First-principles data

Compound, Symmetry, System, Theory, Remark, Result
monoclinic LaBiO3 (lanthanum bismuth oxide), "C2/c, #15", -, r2SCAN, -, energy above the convex hull 89 meV per atom; cohesive energy per atom 5.40 eV atom⁻¹; mass density 6.83 g/cm3; DFT+SOC formation energy -2.374 eV atom⁻¹
orthorhombic TcClF3, "Cmmm, #65", -, r2SCAN+rVV10, -, energy above the convex hull 96 meV per atom; cohesive energy per atom 4.08 eV atom⁻¹; mass density 3.92 g/cm3
hexagonal LuYO3 (lutetium yttrium oxide), "P6_3/mmc, #194", -, r2SCAN, -, computed band-gap energy 3.7 eV
rhombohedral Cu3Si2 (copper silicide), "R-3m, #166", -, r2SCAN, -, zz component of the Si electric-field-gradient tensor in its principal axis system -3.49 ×10²¹ V/m²; asymmetry parameter η of the Si EFG tensor 0.00
calcite CaCO3, R-3c, "(10-14) surface, ending in O over CaCO, from the bulk band edges", HSE06, -, surface EA 0.3 eV
rhombohedral FeMnPb6TlSi6O21, "R-3, #148", -, r2SCAN, -, volume 14 Å3/atom
triclinic MgCr3S6O24, "P1, #1", -, r2SCAN+U, -, mean Bader effective charge Q_B of Mg 1.79 e; mean Bader effective charge Q_B of Cr 2.07 e; mean Bader effective charge Q_B of S 4.11 e; mean Bader effective charge Q_B of O -1.36 e
tetragonal OsCoSr2O6, -, -, BEEF-vdW, -, E_f -1.9 eV atom⁻¹
rhombohedral YSr2SbO6, "R-3, #148", -, SevenNet-l3i5+D3(BJ) (machine-learned potential), -, E_f -2.8 eV atom⁻¹
"Ge–Sb–Te–S glass (23 at.% Ge, 20 at.% Sb, 19 at.% Te and 38 at.% S)", -, -, r2SCAN+rVV10, a learned potential made the glass, "constant-volume specific heat (harmonic approximation, 500 K) 0.314 J/g·K; constant-volume specific heat (harmonic approximation, 600 K) 0.316 J/g·K"
RuIr2Si2, P-3m1, -, PET-OMat-S (machine-learned potential), without LO-TO splitting, maximum zone-center phonon frequency (no LO-TO splitting) 377 cm⁻¹
rhombohedral magnesium zirconium trioxide (MgZrO3), "R-3, #148", "(11-20) facet, 10.7 Å film", OFR2, -, surface ionization energy 6.2 eV
zincospiroffite (Zn2Te3O8), -, "Sb incorporated on the Te sublattice (Sb_Te), site 8f at 0.14 0.2 0.05", r2SCAN with HSE06 band edges, -, no. of unpaired e⁻ (charge +1) 0.00; no. of unpaired e⁻ (charge 0) 1; no. of unpaired e⁻ (charge -1) 0.00
orthorhombic HfBi intermetallic, "Cmcm, #63", -, r2SCAN, -, density of states at the Fermi level 0.49 per eV per atom
P-4m2 HgCdTe2(100) [zincblende (110)] on Pnnm InS(010), -, -, r2SCAN+rVV10, -, work of separation (WoS) 0.50 J m⁻²; shortest film–substrate distance 2.54 Å; interface dipole barrier -1.16 eV
trigonal YSc2N3 (yttrium scandium nitride), "P-3m1, #164", Mg incorporated on the Sc sublattice (Mg_Sc), HSE06, -, (-/0) charge transition level above the VBM 0.00 eV; (-/0) charge transition level below the CBM 0.91 eV